crystal	functional	remark	added surface stress [N/m]
Si(111) surface with 2/3 ML of F and 1/3 ML of N at a strain of +3%	LDA	counted from the hydrogen-terminated face	4.44
silicon (111) surface strained by +2% with hydrogen on two thirds of its sites and SH on the rest	LDA	counted from the hydrogen-terminated face	0.135